Calculated properties

When ScNiAs in F-43m is calculated with DFT-r2SCAN, the Fröhlich polaron constant α of conduction electrons is 0.259, the electron-polaron binding energy E_b is 8.9 meV, the hole Fröhlich coupling constant is 0.147, the E_b (hole polaron) is 5.1 meV, the h⁺ polaron eff. mass is 0.40 mₑ and the average LO phonon energy is 34 meV. We ran r²SCAN+rVV10 and r²SCAN on Sr(OH)2·H2O in Pmc21 and found that its Fröhlich polaron constant α of conduction electrons is 2.77, its electron-polaron binding energy E_b is 167 meV, its electron polaron mass is 0.88 mₑ, its hole Fröhlich coupling constant is 7.99 and its average LO phonon energy is 58 meV. When CaAl2C2 in P-3m1, no. 164 is calculated with DFT-r2SCAN, the Fröhlich polaron constant α of conduction electrons is 0.701, the electron-polaron binding energy E_b is 50 meV, the electron polaron mass is 0.47 mₑ, the hole Fröhlich coupling constant is 0.850, the E_b (hole polaron) is 60 meV and the h⁺ polaron eff. mass is 0.94 mₑ. When PbGaO(BO3) in Pnma, no. 62 is calculated with DFT-r2SCAN, the Fröhlich polaron constant α of conduction electrons is 2.64, the electron-polaron binding energy E_b is 151 meV, the electron polaron mass is 1.5 mₑ, the hole Fröhlich coupling constant is 4.83, the E_b (hole polaron) is 288 meV and the average LO phonon energy is 56 meV. When K2PrI5 in Pnma, no. 62 is calculated with r²SCAN+rVV10 and r²SCAN, the Fröhlich polaron constant α of conduction electrons is 4.66, the electron-polaron binding energy E_b is 82 meV, the electron polaron mass is 6.2 mₑ, the hole Fröhlich coupling constant is 4.07, the E_b (hole polaron) is 71 meV and the average LO phonon energy is 16 meV. We ran DFT-r2SCAN on BiMgO(AsO4) in P-1, no. 2 and found that its Fröhlich polaron constant α of conduction electrons is 3.30, its electron-polaron binding energy E_b is 190 meV, its electron polaron mass is 2.6 mₑ, its hole Fröhlich coupling constant is 3.88, its E_b (hole polaron) is 227 meV and its h⁺ polaron eff. mass is 4.4 mₑ. When AgZn3InS5 in P1, no. 1 is calculated with DFT-r2SCAN, the Fröhlich polaron constant α of conduction electrons is 0.497, the electron-polaron binding energy E_b is 19 meV, the electron polaron mass is 0.21 mₑ, the E_b (hole polaron) is 47 meV and the average LO phonon energy is 38 meV. When SnS in P-1, no. 2 is calculated with r²SCAN+rVV10 and r²SCAN, the Fröhlich polaron constant α of conduction electrons is 0.701, the electron-polaron binding energy E_b is 20 meV, the electron polaron mass is 0.26 mₑ, the hole Fröhlich coupling constant is 0.657, the E_b (hole polaron) is 19 meV and the h⁺ polaron eff. mass is 0.28 mₑ.